{"formula": "Pb2HgBr6", "sg": "#148", "xc": "optB86b-vdW", "calculated energy gap [eV]": 2.2}
{"formula": "CdZnTe2", "sg": "#115", "xc": "PBEsol", "bulk modulus B [GPa]": 46}
{"formula": "α-BeSO4", "case": "-1.2% biaxial strain in the (001) plane", "xc": "PBEsol", "remark": "doubtful", "hole effective mass mh* harmonically averaged over directions [m_0]": 4.240}
{"formula": "FeNiBe2", "sg": "P4/mmm", "xc": "r²SCAN", "bulk modulus B [GPa]": 169}